Simulation summary

crystal	space group	functional	result
monoclinic ordered W0.5Mo0.5S1.25Se0.75	Pm, no. 6	PBE+D3(BJ)	unit cell volume 220.2 Å³; number of atoms in the cell 12
rhombohedral LaGe2	R-3m, no. 166	GGA-PBEsol	unit cell volume (hexagonal axes) 221.1 Å³; number of formula units Z 3; volume per atom 24.56 Å³
trigonal Fe2P2O7Cl2	P-3, no. 147	r²SCAN	unit cell volume 288.7 Å³; number of formula units Z 1
cubic Co2MnAs	Fm-3m, no. 225	r²SCAN	unit cell volume 188.8 Å³; number of atoms in the cell 16